Computed values

Calculations on monoclinic Tl3AsSe2S in Cm with PET-OMAD-S (machine-learned potential) yield a unit cell volume of 378.6 Å³ and a number of atoms in the cell of 14.
Calculations on monoclinic NiSi2P3 in Cc with MACE-MPA-0 (machine-learned potential) yield a unit cell volume of 412.8 Å³ and a number of formula units Z of 4.
Calculations on MgPt2Si2 in C2/m with SOGGA11 yield a unit cell volume (10 atoms) of 167.3 Å³ and a volume per atom of 16.73 Å³.
Calculations on triclinic Pd13Ni2 intermetallic in P-1 with MACE-MPA-0 (machine-learned potential) yield a unit cell volume of 223.8 Å³ and a number of atoms in the cell of 15.
Calculations on monoclinic Mg2Pb5S5Se2 in Cm with r2SCAN yield a unit cell volume of 697.1 Å³ and a number of atoms in the cell of 28.
With PBEsol, we obtain for tetragonal TiCrN (titanium chromium nitride) in P4/nmm a unit cell volume (Z = 2) of 60.67 Å³.
Calculations on tetragonal TaNb2Pd3 intermetallic in P4/mmm with r2SCAN yield a unit cell volume of 96.59 Å³ and a number of atoms in the cell of 6.
With PBEsol, we obtain for hexagonal CaRhAl intermetallic in P-62m a unit cell volume (Z = 3) of 167.3 Å³.